Calculated properties

With r2SCAN + SOC, we obtain for Cd3SeF4 (space group Cc) a spin splitting of the valence band of 24 meV, an α (VB spin splitting) of 0.21 eV Å and an energy separation of the spin-split conduction bands of 0.00 meV.

Calculations on Ba$_3$In$_2$O$_5$F$_2$ (space group No. 139) with r2SCAN + SOC yield a spin splitting of the valence band of 0.00 meV, an α (VB spin splitting) of 0.00 eV Å, an energy separation of the spin-split conduction bands of 0.00 meV and a linear spin-splitting coefficient of the conduction band of 0.00 eV Å.

Calculations on potassium metaborate (space group No. 167) with r2SCAN + SOC yield a spin splitting of the valence band of 0.00 meV, an α (VB spin splitting) of 0.00 eV Å, an energy separation of the spin-split conduction bands of 0.00 meV and a linear spin-splitting coefficient of the conduction band of 0.00 eV Å.

Calculations on Ca$_{10}$Si$_3$O$_{12}$(SO$_4$)$_3$F$_2$ (space group No. 174) with r2SCAN + SOC yield a spin splitting of the valence band of 0.00 meV and an energy separation of the spin-split conduction bands of 0.00 meV.

Calculations on NaAlP (space group C2/m) with r2SCAN + SOC yield a spin splitting of the valence band of 0.00 meV, an α (VB spin splitting) of 0.00 eV Å, an energy separation of the spin-split conduction bands of 0.00 meV and a linear spin-splitting coefficient of the conduction band of 0.00 eV Å.

With r2SCAN + SOC, we obtain for Cs$_2$Na$_2$ThSe$_4$ (space group No. 12) a spin splitting of the valence band of 0.00 meV, an α (VB spin splitting) of 0.00 eV Å, an energy separation of the spin-split conduction bands of 0.00 meV and a linear spin-splitting coefficient of the conduction band of 0.00 eV Å.

Calculations on CaAsSe$_3$ (space group No. 1) with r2SCAN + SOC yield a spin splitting of the valence band of 58 meV, an energy separation of the spin-split conduction bands of 4 meV and a linear spin-splitting coefficient of the conduction band of 0.16 eV Å.

Calculations on NaGeTaO5 (space group C2/c) with r2SCAN + SOC yield a spin splitting of the valence band of 0.00 meV, an α (VB spin splitting) of 0.00 eV Å, an energy separation of the spin-split conduction bands of 0.00 meV and a linear spin-splitting coefficient of the conduction band of 0.00 eV Å.

With r2SCAN + SOC, we obtain for Ca2PoI2 (space group P-3m1) a spin splitting of the valence band of 0.00 meV, an α (VB spin splitting) of 0.00 eV Å, an energy separation of the spin-split conduction bands of 0.00 meV and a linear spin-splitting coefficient of the conduction band of 0.00 eV Å.

Calculations on BaS2O7 (space group P-1) with r2SCAN + SOC yield a spin splitting of the valence band of 0.00 meV, an α (VB spin splitting) of 0.00 eV Å, an energy separation of the spin-split conduction bands of 0.00 meV and a linear spin-splitting coefficient of the conduction band of 0.00 eV Å.

Calculations on BaAs (space group Immm) with r2SCAN + SOC yield a spin splitting of the valence band of 0.00 meV, an α (VB spin splitting) of 0.00 eV Å, an energy separation of the spin-split conduction bands of 0.00 meV and a linear spin-splitting coefficient of the conduction band of 0.00 eV Å.

Calculations on LiH$_2$As$_3$O$_9$ (space group No. 14) with r2SCAN + SOC yield a spin splitting of the valence band of 0.00 meV, an α (VB spin splitting) of 0.00 eV Å, an energy separation of the spin-split conduction bands of 0.00 meV and a linear spin-splitting coefficient of the conduction band of 0.00 eV Å.

Calculations on Cs$_2$HgCl$_2$F$_2$ (space group No. 139) with r2SCAN + SOC yield a spin splitting of the valence band of 0.00 meV, an α (VB spin splitting) of 0.00 eV Å, an energy separation of the spin-split conduction bands of 0.00 meV and a linear spin-splitting coefficient of the conduction band of 0.00 eV Å.

With r2SCAN + SOC, we obtain for LiInCl2 (space group Ima2) a spin splitting of the valence band of 5 meV, an energy separation of the spin-split conduction bands of 8 meV and a linear spin-splitting coefficient of the conduction band of 0.14 eV Å.

Calculations on CsC$_4$O$_3$N$_2$H$_4$I (space group No. 2) with r2SCAN + SOC yield a spin splitting of the valence band of 0.00 meV, an α (VB spin splitting) of 0.00 eV Å, an energy separation of the spin-split conduction bands of 0.00 meV and a linear spin-splitting coefficient of the conduction band of 0.00 eV Å.

With r2SCAN + SOC, we obtain for C$_4$H$_6$Ag$_2$Mo$_4$N$_6$O$_{13}$ (space group No. 2) a spin splitting of the valence band of 0.00 meV, an α (VB spin splitting) of 0.00 eV Å, an energy separation of the spin-split conduction bands of 0.00 meV and a linear spin-splitting coefficient of the conduction band of 0.00 eV Å.